DFT results

strontium calcium lead sulfide Sr2CaPbS4 (P2/m) by r2SCAN + SOC -> energy separation of the spin-split valence bands 0.00 meV, α (VB spin splitting) 0.00 eV Å, SOC-induced conduction-band spin splitting 0.00 meV, coefficient α of the linear-in-k spin splitting in the conduction band 0.00 eV Å